{"formula": "CoNiB", "sg": "Fdd2, No. 43", "xc": "r2SCAN", "formation energy [eV per atom]": -0.1}
{"formula": "Be₄SiN₄", "sg": "P-43m, No. 215", "xc": "r2SCAN", "formation energy [eV per atom]": -1.2}
{"formula": "K2PuO3", "sg": "C2/m", "xc": "r²SCAN+U", "formation energy [eV per atom]": -2.6}
{"formula": "VCu", "sg": "Pbcm", "xc": "r2SCAN", "formation energy [eV per atom]": 0.0}
{"formula": "RbHg₂InSe₄", "sg": "I222, No. 23", "xc": "r2SCAN", "formation energy [eV per atom]": -0.7}
{"formula": "LaAu₄Ga", "sg": "Cmcm, No. 63", "xc": "r2SCAN", "formation energy [eV per atom]": -0.5}
{"formula": "CoPd12Pt3", "sg": "P4/mmm", "xc": "r2SCAN", "formation energy [eV per atom]": 0.0}
{"formula": "LiGa3As2Te2", "sg": "P-4m2", "xc": "PET-OMat-S (machine-learned potential)", "formation energy [eV per atom]": -0.5}
{"formula": "Re₂SSeTe₂", "sg": "P3m1, No. 156", "xc": "r²SCAN+SOC", "remark": "doubtful: it includes the strain energy of another functional's geometry", "formation energy [eV per atom]": 0.0}
{"formula": "MgAl₂ZrO₆", "sg": "P-3m1, No. 164", "xc": "vdW-DF-C09", "remark": "doubtful: it includes the strain energy of another functional's geometry", "formation energy [eV per atom]": -3.2}
{"formula": "CuIn5S8", "sg": "C2", "xc": "r2SCAN", "formation energy [eV per atom]": -0.7}
{"formula": "BaCuSF", "sg": "P4/nmm", "xc": "B3LYP", "formation energy [eV per atom]": -2.3}
{"formula": "ZrCo4Al8", "sg": "I4/mmm", "xc": "r2SCAN", "formation energy [eV per atom]": -0.5}
{"formula": "TlAlS₂", "sg": "I4/mcm, No. 140", "xc": "r2SCAN", "formation energy [eV per atom]": -1.0}
{"formula": "TiTaSe₄", "sg": "C2/m, No. 12", "xc": "rev-vdW-DF2", "formation energy [eV per atom]": -1.0}
{"formula": "1T-ZrS₂", "xc": "PBE", "formation energy [eV per atom]": -1.6, "lab value": "formation enthalpy -577.4 kJ/mol, or -1.995 eV/atom (hexagonal, 298 K)"}